DFT results

Formula, Space group, Functional, Remark, Total magnetization per formula unit [Bohr magnetons]
scandium selenide (ScSe3), "Cmcm, orthorhombic", optB86b-vdW, -, 0.00
barium yttrium indium antimonide (Ba3YInSb4), "C2/m, monoclinic", DFT (r2SCAN), -, 0.00
Sc3As2, P4/mbm, DFT-PBE, -, 0.00
MoVS4, P-6m2, MS2, -, 0.92
Y-Co-Ga compound YCo4Ga, "F-43m, cubic", DFT (LDA), -, 2.84
Fe-Sn compound Fe3Sn, "Fm-3m, cubic", LAK, -, 7.63
W-Ta-Fe compound W3TaFe8, "P3m1, trigonal", DFT-PBE, doubtful; another spin order may be lower, 3.93
protactinium nickel silicide (PaNiSi), "I41md, tetragonal", DFT (r2SCAN), -, 0.00
Tl2PbNi2O6, C2/m, r2SCAN+U, -, 2.73
GaCdSbS, "R3m, rhombohedral", r2SCAN+rVV10, -, 0.00
molybdenum boride (Mo3B4), "Immm, orthorhombic", DFT (r2SCAN), -, 0.00
protactinium ruthenium antimonide (Pa2RuSb4), "P-4m2, tetragonal", DFT-PBE, -, 0.00